[hybrid DFT (HSE06)] amorphous Hf2Si2O5N2, Se on Si's site (remark: this method failed its lab check in oxides; a learned potential made the glass; the carrier often lies away from the defect): standard deviation over sites of the transition level above valence band (+2/+1) = 0.53 eV, standard deviation over sites of the transition level above valence band (+1/0) = 0.19 eV, standard deviation over sites of the transition level above valence band (+2/0) = 0.28 eV